DFT results

[DFT-HSE06] LaYAuZn (space group P4mm, #99): unit cell volume (4 atoms) = 100.0 Å³, volume per atom = 25.01 Å³
[DFT-PBE] PdPtNi2 (space group R-3m, #166): unit cell volume (hexagonal axes, Z = 3) = 161.5 Å³
[MEAM (force field)] copper (space group I4/mmm, #139): unit cell volume (2 atoms) = 23.35 Å³, volume per atom = 11.67 Å³
[MS1] Pd2MgAl (space group P4/mmm, #123): unit cell volume = 58.91 Å³, number of formula units Z = 1
[DFT-r2SCAN] GeSi2O6 (space group C2/c, #15): unit cell volume (Z = 4) = 390.9 Å³
[DFT-r2SCAN] ordered MgS0.2Te0.8 (space group Imm2, #44): unit cell volume (20 atoms) = 622.5 Å³, volume per atom = 31.13 Å³
[r2SCAN+D4] BiHgO2Cl (space group C2/c): unit cell volume (Z = 4) = 391.6 Å³, volume per atom = 19.58 Å³
[r2SCAN+rVV10] NH4AmHP3O10 (space group P-1, #2): unit cell volume (40 atoms) = 426.4 Å³, volume per atom = 10.66 Å³
[DFT-r2SCAN] Y4Mg2Se3S5 (space group Cm): unit cell volume = 725.5 Å³, number of formula units Z = 2
[DFT-r2SCAN] AlRuO4 (space group P21/c): unit cell volume = 117.5 Å³, number of formula units Z = 2
[optB86b-vdW] TiSTe (space group P-6m2, #187): unit cell volume = 134.6 Å³, number of atoms in the cell = 6
[DFT-r2SCAN] PdGeSb (space group P2_13, #198): unit cell volume (12 atoms) = 249.2 Å³
[DFT-PBE] CeNi4Hg (space group F-43m, #216): unit cell volume = 357.4 Å³, number of formula units Z = 4, volume per atom = 14.89 Å³
[DFT-r2SCAN] Cd2O(OH)2 (space group P-3m1): unit cell volume (Z = 1) = 78.05 Å³
[r2SCAN+U] Co3ZrO5 (space group Pc, #7): unit cell volume = 841.0 Å³, number of atoms in the cell = 72
[DFT-r2SCAN] BaPdSi4 (space group C2/m, #12): unit cell volume (Z = 4) = 491.3 Å³